According to r2SCAN, NbV2C2 (R-3m) has an rms Fermi velocity √⟨v_F²⟩ of 0.44 ×10⁶ m/s, a ħω_ln of 34 meV, a coupling-weighted RMS phonon energy of 46 meV, a λ⟨ω²⟩ of 820 meV², a phonon energy at which the cumulative electron-phonon coupling λ(ω) reaches half its total of 30 meV and an energy of the highest-frequency phonon mode of 86 meV.